DFT results

Calculations on orthorhombic Y₂CrO₄ [Immm] with r2SCAN+U yield a density of 4.85 g/cm³ and an energy above competing phases of 139 meV/atom.
With r2SCAN+D4, we obtain for rhombohedral arsenous iodide a density of 4.70 g/cm³. Experiment gives it a density of 4.69 g/cm³ (298 K).
Calculations on orthorhombic K₂PtS₂ [Immm] with r2SCAN+rVV10 yield a density of 4.74 g/cm³, an energy above competing phases of -120 meV/atom and a cohesive energy of 3.94 eV/atom.
Calculations on monoclinic SbBrF₂ [P2₁] with r2SCAN+D4 yield a density of 4.71 g/cm³.
Calculations on tetragonal hafnium nitride iodide [P4/nmm] with r2SCAN+D4 yield a density of 8.01 g/cm³ and an energy above competing phases of 122 meV/atom.
Calculations on cubic LiAu₂Ga [Fm-3m] with r²SCAN yield a density of 12.60 g/cm³, a cohesive energy of 3.23 eV/atom and a states at Fermi level of 0.247 per eV per atom.
Calculations on orthorhombic La₂PdAu [Pmma] with r²SCAN yield a density of 9.04 g/cm³, an energy above competing phases of 3 meV/atom, a cohesive energy of 4.72 eV/atom and a states at Fermi level of 0.78 per eV per atom.
Calculations on orthorhombic Sr₂LuVO₆ [Cmc2₁] with r²SCAN yield a density of 5.38 g/cm³, an energy above competing phases of 83 meV/atom and a cohesive energy of 6.18 eV/atom.
Calculations on tetragonal NaMnSbO₄ [P4/nmm] with r2SCAN+U yield a density of 4.89 g/cm³ and an energy above competing phases of 141 meV/atom.
Calculations on CaCu5-type SrCu₅ with r²SCAN yield a density of 7.14 g/cm³, an energy above competing phases of -8 meV/atom and a states at Fermi level of 0.48 per eV per atom.
With r²SCAN, we obtain for tetragonal ThUSi [P4/nmm] a density of 11.36 g/cm³, an energy above competing phases of 77 meV/atom, a cohesive energy of 5.77 eV/atom and a states at Fermi level of 1.11 per eV per atom.
With r2SCAN+U+rVV10, we obtain for MnFeO2 [C2/m] a density of 5.66 g/cm³ and an energy above competing phases of 18 meV/atom.